DFT results

formula & space group & method & result \\
\hline
CuGaInLiTe$_{4}$ & I$\bar{4}$ & r²SCAN & cell volume (Z = 2) 480.0 Å³; volume per atom 30.00 Å³ \\
Ba2V2Te2O11 & P21/m & optB88-vdW & cell volume (Z = 2) 553.2 Å³ \\
L12 Rh$_{3}$V & - & r²SCAN & cell volume 53.76 Å³; number of formula units Z 1; volume per atom 13.44 Å³ \\
stishovite (SiO2) & P42/mnm & LDA & cell volume (Z = 2) 46.05 Å³; volume per atom 7.675 Å³ \\
RbAuI3 & C2/m & r²SCAN & cell volume 843.7 Å³; number of atoms in the cell 20; volume per atom 42.19 Å³ \\
CaPt$_{3}$ & Pm$\bar{3}$m & r²SCAN & cell volume (Z = 1) 67.32 Å³ \\
Hg$_{2}$Se$_{3}$Te$_{3}$Zn$_{4}$ & P3m1 & GGA-PBEsol & cell volume 326.9 Å³; number of atoms in the cell 12; volume per atom 27.24 Å³ \\
FeNi3B4 & Pm & PET-OMat-S (machine-learned potential) & cell volume 63.78 Å³; number of formula units Z 1 \\
cesium strontium iodide (CsSrI$_{3}$) & Pm$\bar{3}$m & r²SCAN & cell volume 265.4 Å³; number of formula units Z 1; volume per atom 53.07 Å³ \\
FO$_{3}$TiY & C2/m & r²SCAN & cell volume 325.2 Å³; number of atoms in the cell 24 \\
vanadium diselenide (VSe$_{2}$) & P$\bar{3}$m1 & PBE+D3(BJ) & cell volume 56.54 Å³; number of formula units Z 1 \\
PbCrNbO6 & P-31c & r2SCAN+U & cell volume 212.0 Å³; number of atoms in the cell 18; volume per atom 11.78 Å³ \\
BCuHg$_{2}$S$_{4}$ & I$\bar{4}$ & r2SCAN+rVV10 & cell volume (16 atoms) 303.4 Å³ \\
HAlO2 & Cmc21 & PBE+D3(BJ) & cell volume (16 atoms) 127.3 Å³ \\
platinum(II) sulfide (PtS) & P4$_{2}$/mmc & PBEsol0+SOC & cell volume 72.62 Å³; number of formula units Z 2; volume per atom 18.16 Å³ \\
NaHf4Zr2Al6C9Bi2 & P-3m1 & r²SCAN & cell volume 338.2 Å³; number of formula units Z 1 \\
Ti2Sn & I4/mmm & LDA & cell volume 103.3 Å³; number of formula units Z 2 \\
Al$_{4}$InN$_{6}$Y & Cm & GGA-PBEsol & cell volume 294.7 Å³; number of formula units Z 2; volume per atom 12.28 Å³ \\
vacancy-ordered double perovskite Rb2SnCl6 & Fm-3m & vdW-DF-cx & cell volume (Z = 4) 1031 Å³ \\
SrZnAsBr & R-3m & r2SCAN+rVV10 & cell volume (hexagonal axes, Z = 6) 647.0 Å³ \\
Cl$_{5}$Cs$_{2}$NbO & I4mm & HSE06 & cell volume 572.7 Å³; number of atoms in the cell 18 \\
Se$_{4}$TiZr & P2$_{1}$/m & GGA-PBEsol & cell volume 254.4 Å³; number of formula units Z 2; volume per atom 21.20 Å³ \\
NiAs-type titanium monosulfide & - & HSEsol & cell volume 56.19 Å³; number of atoms in the cell 4; volume per atom 14.05 Å³ \\
post-perovskite calcium iridate & - & r2SCAN+D4 & cell volume 224.2 Å³; number of atoms in the cell 20 \\